Formula & Symmetry & Functional & Result \\
\hline
SnBiP2 & R-3m & r²SCAN & unscreened plasma frequency 6.80 eV; root-mean-square Fermi velocity 9.63 ×10⁵ m/s; product of electrical resistivity ρ and carrier mean free path λ 11.1 ×10⁻¹⁶ Ω m²; minimum plasma frequency 6.59 eV; maximum plasma frequency 7.19 eV; ρ$_{0λ}$ along the best axis 9.91 ×10⁻¹⁶ Ω m² \\
Si$_{4}$C$_{3}$Ge & #25 & r²SCAN & unit-cell parameter a 3.123 angstrom; lattice parameter b 6.749 angstrom; lattice constant c 4.673 angstrom; ρ 3.726 g/cm3; average distance from each atom to its closest neighbor 1.959 angstrom; minimum first-shell distance around Ge 2.299 angstrom \\